DFT results

orthorhombic BeGeN2 [Pna2_1], (010) surface plane, against: GaN by band alignment (HSE06, as a correction to r²SCAN+rVV10) -> conduction-band discontinuity ΔEC with respect to GaN (HSE06 hybrid functional) 1.33 eV, HSE06 hole injection barrier from GaN 0.48 eV, lower of the HSE06 electron and hole injection barriers from GaN 0.48 eV